First-principles data

| compound | space group | case | functional | remark | result |
|---|---|---|---|---|---|
| hcp In | - | - | DFT-r2SCAN | - | lowest optical phonon at the zone centre (negative if imaginary) 22.15 cm⁻¹ |
| CuTl2PS2 | I-4m2 | - | PET-OMat-S (machine-learned potential) | metallic, and in good metals electrons carry most of the heat; the lattice part leaves out scattering by electrons, so may be too high | lowest optical phonon at the zone centre (negative if imaginary) 33.62 cm⁻¹; mean lattice thermal conductivity at 300 K 4.518 W/(m K); lattice thermal conductivity across the c axis at 300 K 5.273 W/(m K); lattice thermal conductivity along the c axis at 300 K 3.009 W/(m K); mean lattice thermal conductivity at 300 K with a single isotope of each element 4.534 W/(m K) |
| orthorhombic Hf3NiN | Cmcm | - | DFT-PBEsol | - | lowest optical phonon at the zone centre (negative if imaginary) 80.59 cm⁻¹ |
| rhombohedral F | R-3m | 4.5 GPa | r2SCAN+D3(BJ) | - | lowest optical phonon at the zone centre (negative if imaginary) -36.58 cm⁻¹ |
| cubic Zr3GeO8 | P-43m | - | DFT-PBEsol | - | lowest optical phonon at the zone centre (negative if imaginary) 149.8 cm⁻¹; mean electronic relative permittivity 5.305; mean lattice thermal conductivity at 300 K 7.840 W/(m K); mean lattice thermal conductivity at 300 K with a single isotope of each element 7.930 W/(m K); long-wavelength refractive index (mean over directions) 2.303; birefringence (extraordinary less ordinary index) 0.000 |
| LaPbSbO6 | P312 | - | DFT-PBEsol | - | lowest optical phonon at the zone centre (negative if imaginary) 88.23 cm⁻¹; mean electronic relative permittivity 4.515; mean lattice thermal conductivity at 300 K 5.445 W/(m K); lattice thermal conductivity across the c axis at 300 K 5.840 W/(m K); lattice thermal conductivity along the c axis at 300 K 4.655 W/(m K); mean lattice thermal conductivity at 300 K with a single isotope of each element 5.453 W/(m K) |
| cubic PtAg3 | Pm-3m | uniaxially strained by +1% along [001] | DFT-HSE06 | - | lowest optical phonon at the zone centre (negative if imaginary) 109.2 cm⁻¹ |
| rhombohedral In3Al2N4As | R3m | (10-10)-plane biaxial strain: -3% | DFT-r2SCAN | - | lowest optical phonon at the zone centre (negative if imaginary) 39.53 cm⁻¹ |
| trigonal MgH2CdO2Cl2 | P3m1 | - | DFT-HSE06 | - | lowest optical phonon at the zone centre (negative if imaginary) 26.34 cm⁻¹ |
| half-Heusler MgPtSb | F-43m | - | DFT-PBEsol | - | lowest optical phonon at the zone centre (negative if imaginary) 137.3 cm⁻¹ |
| Hf2PtAl3 | Cmmm | on the lattice of Ti2PtAl3 | DFT-r2SCAN | - | lowest optical phonon at the zone centre (negative if imaginary) 116.1 cm⁻¹ |
| rhombohedral InAl4P5 | R3m | - | PET-OMat-S (machine-learned potential) | - | lowest optical phonon at the zone centre (negative if imaginary) 52.53 cm⁻¹ |
| trigonal Rh3Ag2Sb | P-3m1 | - | DFT-r2SCAN | - | lowest optical phonon at the zone centre (negative if imaginary) 78.61 cm⁻¹ |
| trigonal CaAlGeH | P3m1 | - | SevenNet-l3i5 (machine-learned potential) | - | lowest optical phonon at the zone centre (negative if imaginary) 127.4 cm⁻¹ |
| tetragonal MgAgCu2 | P4/mmm | - | DFT-PBEsol | - | lowest optical phonon at the zone centre (negative if imaginary) 118.9 cm⁻¹ |
| SrCuBi | P63/mmc | - | optB88-vdW | - | lowest optical phonon at the zone centre (negative if imaginary) 21.50 cm⁻¹ |